CdOHBr (space group P3m1) by at 0 K, r2SCAN+rVV10 -> max. clamped EO coefficient r_ij 6.02 pm/V, max. n³r^S 40.5 pm/V, n³r^S/ε in the optimum orientation (ε ∥ applied field) 6.78 pm/V
SnCuPd (space group I4/mmm) by PBEsol -> magnetic moment 0.00 Bohr magnetons per atom
ordered Na₀.₅Li₀.₅CdSb (space group P3m1) by HSE06 -> calculated smallest valence-to-conduction band separation at the same k-point 0.50 eV
BaBi2O6 (space group P-31m) by r²SCAN -> density ρ 6.87 g/cm^3, formation energy with respect to competing phases -20 meV atom⁻¹, E_coh per atom 4.12 eV per atom
PbInBa (space group P6₃/mmc) by r²SCAN -> density ρ 7.08 g/cm^3, formation energy with respect to competing phases -17 meV atom⁻¹, E_coh per atom 3.09 eV per atom, Fermi-level density of states 0.11 per eV per atom
SrSbSe₃ (space group R3̄), isolated sheet, 1 monolayer by PET-OMat-S+D3(BJ) (machine-learned potential) -> cleaving energy 0.27 J/m^2
NbLuC₂ (space group R3̄m) by r²SCAN -> density ρ 9.68 g/cm^3, formation energy with respect to competing phases -59 meV atom⁻¹, E_coh per atom 7.18 eV per atom, Fermi-level density of states 0.15 per eV per atom
BeLuCsTe₃ (space group Cmcm) by r2SCAN+rVV10 -> magnetic moment 0.00 Bohr magnetons per atom
Re₂GdSiC (space group Cmcm) by r²SCAN -> maximum magnetic moment on an individual atom 7.01 μ_B, magnetization 0.00 T, abs((N_↑ − N_↓)/(N_↑ + N_↓)) at E_F 0.0 %, E(lowest non-FM order) − E(FM) -7 meV per magnetic atom
defect chalcopyrite In₂ZnTe₄ by DD-RSH-CAM with spin-orbit coupling -> calculated bandgap difference (lowest direct − fundamental, DD-RSH-CAM) 0.00 eV
Mn₂CuNaO₆ (space group Cm) by r2SCAN+rVV10 -> density ρ 4.15 g/cm^3, formation energy with respect to competing phases 15 meV atom⁻¹, E_coh per atom 4.66 eV per atom
TiCaBaO₄ (space group C2/m) by PBE -> magnetic moment 0.00 Bohr magnetons per atom